Simulation summary

HgCd3 (P63/mmc) | r2SCAN+rVV10 | conventional cell volume: 173.0 Å³ | number of atoms in the cell: 8
rhombohedral Mn4Si3 (R-3) | DFT-r2SCAN | conventional cell volume (hexagonal axes, 42 atoms): 525.0 Å³ | volume per atom: 12.50 Å³
tetragonal AlNi6Ti (P4/mmm) | DFT-PBEsol | conventional cell volume (Z = 1): 88.48 Å³
hexagonal Be5Sc (P6/mmm) | DFT-r2SCAN | conventional cell volume: 62.46 Å³ | number of formula units Z: 1
Na4Dy3PuS8 (R-3m) | DFT-r2SCAN | conventional cell volume (hexagonal axes, 48 atoms): 1099 Å³
hexagonal BaClI (P63/mmc) | HSE06+D3 | conventional cell volume (Z = 2): 206.1 Å³ | volume per atom: 34.35 Å³
Sr3Cu2Sc2O5S2 (I4/mmm) | DFT-r2SCAN | conventional cell volume: 429.2 Å³ | number of atoms in the cell: 28
monoclinic GaIn2N3 (Cm) | DFT-PBE | conventional cell volume (24 atoms): 348.7 Å³
monoclinic Hf2Rh3 (C2/m) | DFT-r2SCAN | conventional cell volume: 326.8 Å³ | number of formula units Z: 4
trigonal AgAuCo6In4 (P3m1) | DFT-PBEsol | conventional cell volume (Z = 1): 176.8 Å³
monoclinic Ge4Sn (C2/m) | PET-MAD-S 1.6 (machine-learned potential) | conventional cell volume: 506.7 Å³ | number of formula units Z: 4
rhombohedral Al4Cu (R-3m) | DFT-r2SCAN | conventional cell volume (hexagonal axes, Z = 3): 223.7 Å³ | volume per atom: 14.92 Å³